r2SCAN+rVV10 gives ordered PbTe0.5Se0.5 [R-3m, No. 166] a calculated density of 8.20 g/cm3, an energy relative to the most stable decomposition products of 8 meV/atom and a cohesion energy of 3.42 eV atom⁻¹. r2SCAN meta-GGA predicts that K4SiGeP4 [I222] (+2% uniaxial strain along [001], other dimensions held) has a ⟨dNN⟩ of 2.715 Å, a shortest Ge nearest-neighbour distance of 2.350 Å and a first-shell Ge bond distance (max.) of 2.350 Å. r2SCAN+U+rVV10 predicts that SrMnCl4 [P2/c, No. 13] has an enthalpy of formation of -2.22 eV atom⁻¹. r2SCAN+rVV10 with HSE06 band edges predicts that H_i in AgZn2InTe4 [I-42m, No. 121] has a transition level ε(+/-) measured from the VBM of 0.86 eV and a transition level ε(+/-) measured down from the CBM of 0.67 eV. DFT (PBEsol) gives KRb3AuICl2 [Pm, No. 6] a minimum optical phonon frequency ω_min at the Γ point (imaginary modes negative) of 26.83 cm⁻¹, a mean clamped-ion dielectric constant of 2.897 and a directionally averaged long-wavelength refractive index of 1.702. r2SCAN+rVV10 predicts that C16H15AgN4O3S [P-1, No. 2] has an energy offset between the first and second valence bands of 0.03 eV. HSE06 hybrid DFT gives Ca3ScTa3N8 [R-3m, No. 166] a calculated minimum direct energy gap of 0.67 eV, a calculated SOC-corrected band gap of 0.64 eV and a calculated smallest same-k valence-to-conduction gap with SOC of 0.64 eV. r2SCAN meta-GGA predicts that BaZn2SbAs [P4/nmm, No. 129] has a D(EF) with spin-orbit interaction of 0.23 per eV per atom. r2SCAN meta-GGA gives high-temperature LaIr2Si2 a relative increase in electrical resistivity with temperature at room temperature of 0.36 % per K, a volume resistivity at 77 K of 8.3 uOhm cm, a 8 nm wire resistivity at room temperature along the best of three axes of 46 uOhm cm, a current-weighted electron mean free path at room temperature of 3.3 nm, a Drude momentum relaxation time at room temperature of 6.5 fs and an electronic thermal conductivity κe at room temperature estimated using the Wiedemann-Franz law of 15 W m⁻¹ K⁻¹. r2SCAN meta-GGA predicts that KSbF4 [Pmmn] has a F 2p orbital occupancy per atom of 5.7 and a VBM-referenced center of mass of the occupied F 2p partial DOS of -3.46 eV. r2SCAN+SOC predicts that mobile holes (h⁺) in triclinic La2W2O9 has a Seebeck coefficient S at T = 900 K and doping concentration 1e+18 cm⁻³ of 762 μV/K, a Seebeck coefficient S at T = 900 K and doping concentration 1e+19 cm⁻³ of 564 μV/K, a Seebeck coefficient S at T = 900 K and doping concentration 1e+20 cm⁻³ of 365 μV/K and a Seebeck coefficient S at T = 900 K and doping concentration 1e+21 cm⁻³ of 169 μV/K. r2SCAN meta-GGA predicts that a Ta2B/Si(110) Schottky contact has a specific interface energy γi of 1.15 J m-2. r2SCAN meta-GGA gives La3CuAg2 [P4/mmm, No. 123] an elastic tensor component C11 of 74.9 GPa, an elastic tensor component C12 of 41.6 GPa, an elastic tensor component C13 of 45.7 GPa, an elastic tensor component C33 of 73.8 GPa, an elastic tensor component C44 of 22.0 GPa and an elastic tensor component C66 of 21.5 GPa. r2SCAN meta-GGA predicts that Mn2Ti3S8 [C2/m, No. 12] has a CBM effective mass of 0.88 mₑ. RPBE predicts that P2Se5 [P21/c, No. 14] (remark: it relaxed far from the starting structure) has an enthalpy of formation of -0.05 eV atom⁻¹. r2SCAN meta-GGA predicts that BaDyCuTe3 [Cmcm] has a calculated density of 6.57 g/cm3 and an energy relative to the most stable decomposition products of -31 meV/atom. r2SCAN meta-GGA gives Fe2Pt [Fd-3m] a magnetization M of 2.00 Bohr magnetons per atom. DFT (PBEsol) predicts that Ta2Mo5 [R-3m, No. 166] has an electronic DOS in a window of about ±0.2 eV centered on the Fermi energy of 0.464 states/eV per atom. PET-MAD-S 1.6 (machine-learned potential) predicts that Pd3AgHg3 [C2/m, No. 12] has a Debye temperature ΘD from the average sound velocity of 170.7 K. r2SCAN meta-GGA predicts that PrAu2Al3 [P6/mmm, No. 191] has a room-temperature resistivity of 14.4 uOhm cm. r2SCAN+rVV10 gives Ag2SbSe2S [Cmc21, No. 36] a D(EF) with spin-orbit interaction of 0.75 per eV per atom. HSE06 hybrid DFT predicts that Va_S in BaAg2S2 [P-3m1, No. 164] (remark: further charges may be stable) has a transition level ε(2+/0) measured from the VBM of 1.09 eV and a transition level ε(2+/0) measured down from the CBM of 0.87 eV. r2SCAN meta-GGA predicts that Ag2Cr2PS6 [C2/m, No. 12] has an enthalpy of formation of -0.55 eV atom⁻¹. HSE06 hybrid DFT gives ScPuI4 [P2/m, No. 10] a calculated energy gap of 0.24 eV.